Computed values

crystal	space group	theory	result
ScRbF4	Cmcm	r2SCAN meta-GGA	unit cell volume (Z = 4) 423.8 Å³
Co8RhNi	P4/m	SevenNet-0 (machine-learned potential)	unit cell volume 112.0 Å³; number of formula units Z 1; volume per atom 11.20 Å³
wurtzite ZnO	P63mc	r2SCAN+D3(BJ)	unit cell volume 46.78 Å³; number of formula units Z 2; volume per atom 11.69 Å³
vanadium antimonate (VSbO4)	I41md	r2SCANh	unit cell volume 261.6 Å³; number of formula units Z 4; volume per atom 10.90 Å³
Hf2CrMgN4	I-4m2	r2SCAN meta-GGA	unit cell volume 172.5 Å³; number of formula units Z 2
AcNaO2	I41/amd	HSE06 hybrid DFT	unit cell volume 290.9 Å³; number of formula units Z 4
CuCo2Zr3	P4/mmm	r2SCAN meta-GGA	unit cell volume 97.67 Å³; number of atoms in the cell 6; volume per atom 16.28 Å³
LiHCl2	P-421m	r2SCAN meta-GGA	unit cell volume (8 atoms) 153.3 Å³
Fe3MnWGe2	R3m	DFT (PBE)	unit cell volume (hexagonal axes) 273.8 Å³; number of formula units Z 3; volume per atom 13.04 Å³
Al4NbEr	F-43m	PBEsol+U	unit cell volume 416.6 Å³; number of atoms in the cell 24
Ti3S2O4	C2/m	vdW-DF2	unit cell volume (Z = 2) 295.9 Å³; volume per atom 16.44 Å³
La5Si2O12	C2/m	HISS	unit cell volume 539.0 Å³; number of formula units Z 2
CuBa2O2I	C2/m	DFT (PBE)	unit cell volume (12 atoms) 375.7 Å³
Au2Sc5	Ibam	r2SCAN meta-GGA	unit cell volume 607.9 Å³; number of atoms in the cell 28
Mo3S3SeTe2	Cm	rVV10	unit cell volume (Z = 2) 391.3 Å³; volume per atom 21.74 Å³
Pb2ZrCaO6	P4mm	DFT (PBEsol)	unit cell volume 147.9 Å³; number of atoms in the cell 10